DFT results

Crystal	Space group	Functional	Formation enthalpy [eV atom⁻¹]
hexagonal MgRu₆P₄	No. 187	r2SCAN+rVV10	-0.61
orthorhombic silver metasilicate	No. 63	GGA-PBEsol	-1.42